First-principles data

Task: estimate the DFT-r2SCAN result for PbMgCr2O8 [P-3m1].
Answer: nearest neighbours (Cr–O) 1.61 Å, nearest neighbours (Mg–O) 2.06 Å and nearest neighbours (Pb–O) 2.61 Å

Task: estimate the DFT-r2SCAN result for K$_2$MgWO$_2$(PO$_4$)$_2$ [P4$_1$2$_1$2, no. 92].
Answer: nearest neighbours (P–O) 1.51 Å, nearest neighbours (W–O) 1.76 Å, nearest neighbours (Mg–O) 2.04 Å and nearest neighbours (K–O) 2.67 Å

Task: estimate the r2SCAN+U result for LuFe2O4 [C2/m].
Answer: nearest neighbours (Fe–O) 1.97 Å and nearest neighbours (Lu–O) 2.24 Å

Task: estimate the DFT-r2SCAN result for Sr$_2$CaBiO$_6$ [P2$_1$/c, no. 14].
Answer: nearest neighbours (Bi–O) 2.09 Å, nearest neighbours (Ca–O) 2.29 Å and nearest neighbours (Sr–O) 2.51 Å

Q: What does DFT-r2SCAN give for Ti$_2$PtCu$_3$ [Fddd, no. 70]?
A: The nearest neighbours (Cu–Cu) is 2.56 Å, the nearest neighbours (Ti–Cu) is 2.59 Å and the nearest neighbours (Ti–Pt) is 2.59 Å.

Task: estimate the DFT-r2SCAN result for Sr$_8$In$_2$Sn [Immm, no. 71].
Answer: nearest neighbours (Sr–Sr) 3.49 Å, nearest neighbours (Sr–In) 3.50 Å and nearest neighbours (Sr–Sn) 3.68 Å

Q: What does DFT-r2SCAN give for LaPdZn$_3$ [Cmcm, no. 63]?
A: The nearest neighbours (Pd–Zn) is 2.51 Å, the nearest neighbours (Zn–Zn) is 2.55 Å and the nearest neighbours (La–Pd) is 3.03 Å.

Q: What does r2SCAN+rVV10 give for CsHgBr [Fmmm]?
A: The nearest neighbours (Hg–Hg) is 3.16 Å and the nearest neighbours (Cs–Br) is 3.51 Å.

Q: What does DFT-r2SCAN give for Mg$_2$Rh$_4$Pt$_2$B [I4/mmm, no. 139]?
A: The nearest neighbours (Rh–B) is 2.05 Å, the nearest neighbours (Pt–B) is 2.07 Å and the nearest neighbours (Mg–Pt) is 2.81 Å.

Q: What does r2SCAN+rVV10 give for RbAgZrSe$_3$ [P2$_1$/m, no. 11]?
A: The nearest neighbours (Ag–Se) is 2.60 Å, the nearest neighbours (Zr–Se) is 2.64 Å and the nearest neighbours (Rb–Se) is 3.38 Å.

Task: estimate the DFT-r2SCAN result for SrCu$_5$Ga$_2$ [Immm, no. 71].
Answer: nearest neighbours (Cu–Cu) 2.41 Å, nearest neighbours (Cu–Ga) 2.41 Å and nearest neighbours (Sr–Ga) 3.17 Å

Task: estimate the DFT-r2SCAN result for Mg$_2$ZrPd$_3$ [P4/mmm, no. 123].
Answer: nearest neighbours (Mg–Pd) 2.73 Å and nearest neighbours (Zr–Pd) 2.90 Å

Q: What does r2SCAN+rVV10 give for TlPdPaS3 [Cmcm]?
A: The nearest neighbours (Pd–S) is 2.41 Å, the nearest neighbours (Pa–S) is 2.67 Å and the nearest neighbours (Tl–S) is 3.28 Å.

Q: What does r2SCAN+rVV10 give for C$_2$H$_6$N$_4$S [P$\bar{1}$, no. 2]?
A: The nearest neighbours (H–N) is 1.01 Å, the nearest neighbours (C–N) is 1.18 Å and the nearest neighbours (C–S) is 1.64 Å.

Q: What does r2SCAN+rVV10 give for Tl3OI [P63/mmc]?
A: The nearest neighbours (Tl–O) is 2.55 Å and the nearest neighbours (Tl–I) is 3.59 Å.

Q: What does r2SCAN+rVV10 give for Cs$_2$Rb$_3$KI$_6$ [C2/m, no. 12]?
A: The nearest neighbours (K–I) is 3.61 Å, the nearest neighbours (Rb–I) is 3.61 Å and the nearest neighbours (Cs–I) is 3.76 Å.